{"compound": "tetragonal Al2Te5", "space_group": "I4/m, no. 87", "method": "r2SCAN+rVV10", "unit-cell volume [Å³]": 445.6, "number of atoms in the cell": 14}
{"compound": "KNaHfCl6", "space_group": "P-31c", "method": "r2SCAN+rVV10", "unit-cell volume (18 atoms) [Å³]": 518.6}
{"compound": "MgZnPt6", "space_group": "Fm-3m", "method": "DFT-LDA", "unit-cell volume [Å³]": 464.2, "number of atoms in the cell": 32}
{"compound": "rhombohedral ordered Hg0.2Zn0.8S0.2Se0.8", "space_group": "R3m, no. 160", "method": "Stillinger-Weber (force field)", "unit-cell volume (hexagonal axes) [Å³]": 695.6, "number of atoms in the cell": 30, "volume per atom [Å³]": 23.19}
{"compound": "orthorhombic BaPbTiSnO6", "space_group": "Pmmm, no. 47", "method": "r2SCAN+rVV10", "unit-cell volume [Å³]": 130.7, "number of formula units Z": 1, "volume per atom [Å³]": 13.07}
{"compound": "Cd3HgS2Te2", "space_group": "P3m1", "method": "HSE06 hybrid DFT", "unit-cell volume [Å³]": 242.1, "number of formula units Z": 1}
{"compound": "tetragonal Y5IrZn4", "space_group": "P4/mmm, no. 123", "method": "DFT (PBEsol)", "unit-cell volume (10 atoms) [Å³]": 213.3}
{"compound": "orthorhombic Lu2S2BrI", "space_group": "Pmm2, no. 25", "method": "optB88-vdW", "unit-cell volume [Å³]": 179.7, "number of formula units Z": 1}
{"compound": "orthorhombic LaLuZr2O7", "space_group": "Imma, no. 74", "method": "DFT (PBEsol)", "unit-cell volume (Z = 4) [Å³]": 587.0}
{"compound": "C22H38O6", "space_group": "P1", "method": "r2SCAN+rVV10", "unit-cell volume (66 atoms) [Å³]": 508.9}
{"compound": "orthorhombic Cu2ZnGeTe2Se2", "space_group": "Fmm2, no. 42", "method": "r2SCAN meta-GGA", "unit-cell volume (Z = 4) [Å³]": 782.5}
{"compound": "rhombohedral aluminium triazide (Al(N3)3)", "space_group": "R-3, no. 148", "method": "r2SCAN meta-GGA", "unit-cell volume (hexagonal axes, Z = 3) [Å³]": 606.0, "volume per atom [Å³]": 20.20}